Calculated properties

compound  symmetry  case  method  remark  result
Sr4Ga3Si  Pmm2  -  r2SCAN  -  magnetic moment 0.00 μ_B/atom
BiZn2O2(AsO4)  Pnma  -  r²SCAN+rVV10  -  shear modulus G 38 GPa; elastic modulus (E) 103 GPa
Cu(111) [Fm-3m]/Ag3AsS3(11-20) [R3c]  -  -  r²SCAN+rVV10  -  minimum distance across the interface d_min 2.31 Å; interfacial dipole 0.39 eV
orthorhombic CZGS  -  hole carriers  r²SCAN with spin–orbit coupling  The undoped crystal's own electrons and holes change the coefficient by 10 μV/K or more up to 10¹⁸ per cm³ at 900 K, and the second set's often at heavier doping and lower temperature too. Those values hang on the gap, and on giving electrons and holes the same relaxation time. r2SCAN usually makes a gap too narrow. HSE06 gives these bands a gap of 1.77 eV  maximum S²σ/τ at 300 K for abs(S) ≥ 100 μV/K 5.1 ×10¹⁰ W/(m K² s)